Within PET-OMAD-S (machine-learned potential), As1 Ba2 P1 Y2 [Imma, #74] (lattice parameters set to Ba2Sc2AsP values) is found to have a lowest zone-center optical phonon frequency (negative if imaginary) of 49.55 cm⁻¹.